First-principles data

Cr2Rh5 (C2/c) by DFT (r2SCAN) -> chromium 3d density of states at the Fermi energy per eV per chromium atom 0.95, rhodium 4d density of states at the Fermi energy per eV per rhodium atom 1.03
Co4Fe3Mn (No. 229) by DFT (r2SCAN) -> manganese 3d density of states at the Fermi energy per eV per manganese atom 0.21, iron 3d density of states at the Fermi energy per eV per iron atom 0.094, cobalt 3d density of states at the Fermi energy per eV per cobalt atom 0.076